Within r2SCAN+DMFT at 600 K with a fixed double counting, rhombohedral CoFe₃Si₄ [No. 146] (double counting: fixed, bands: r2scan, kelvin: 600) is found to have a resistivity's change with a tenth of the assumed scattering rate of 47 %.